Li2CaO2 (space group #164) by r²SCAN -> unit cell volume (Z = 1) 52.10 Å³
Ta2GaC MAX phase by r²SCAN -> unit cell volume 113.6 Å³, number of atoms in the cell 8, volume per atom 14.20 Å³
Rb2NaCeF6 (space group Fm-3m) by r²SCAN+U -> conventional cell volume (Z = 4) 740.4 Å³
LaBiTe (space group #129) by r²SCAN+rVV10 -> conventional cell volume (6 atoms) 195.7 Å³